Calculated properties

SrCa2In2As4 (C2/m) by r²SCAN → conventional cell volume 525.0 Å³, number of atoms in the cell 18